| Formula | Symmetry | Theory | Result |
|---|---|---|---|
| rutile-type zirconium dioxide | - | r²SCAN | unit cell volume 77.18 Å³; number of atoms in the cell 6 |
| BeCu2SnTe4 | I-42m, #121 | PET-OMat-S (machine-learned potential) | unit-cell volume (16 atoms) 440.2 Å³; volume per atom 27.51 Å³ |
| CuGe2As3 | Imm2 | HSE | conventional cell volume 265.5 Å³; number of atoms in the cell 12 |
| Hg2Se3Zn | Imm2, #44 | r²SCAN+rVV10 | cell volume 319.0 Å³; number of formula units Z 2 |
| Zr3Pt | Pm-3n | LDA | unit cell volume 152.4 Å³; number of formula units Z 2 |
| Hf3O8Zr | P-4m2, #115 | r²SCAN | volume of the conventional unit cell 132.3 Å³; number of formula units Z 1; volume per atom 11.03 Å³ |
| L12 TiIr3 | Pm-3m | vdW-DF2 | volume of the unit cell 62.65 Å³; number of atoms in the cell 4 |
| strontium hexafluoroplumbate | R-3, #148 | TPSS | cell volume V (hexagonal axes, Z = 3) 339.8 Å³ |
| Cu2IrO5Sr2 | Cmce, #64 | r²SCAN | cell volume V (160 atoms) 2066 Å³ |
| antifluorite lithium telluride | Fm-3m, #225 | r²SCAN | conventional cell volume (12 atoms) 277.1 Å³ |
| Ac3AuPt8 | R3m, #160 | r²SCAN | cell volume (hexagonal axes, Z = 3) 730.4 Å³ |
| Cr2Li4O7Tc | Cm, #8 | r²SCAN+rVV10 | unit cell volume 242.2 Å³; number of atoms in the cell 28 |
| As4In6PSb | Cm, #8 | GGA-PBEsol | volume of the conventional unit cell (Z = 2) 688.5 Å³; volume per atom 28.69 Å³ |
| S2Se2TaW | P-6m2, #187 | PBE+D3(BJ) | cell volume V (6 atoms) 115.9 Å³ |
| rock-salt NdSe | Fm-3m | r²SCAN+rVV10 | unit cell volume (8 atoms) 210.2 Å³; volume per atom 26.27 Å³ |
| Bi2ClF5 | P21/m | r²SCAN+rVV10 | unit cell volume (Z = 2) 247.7 Å³ |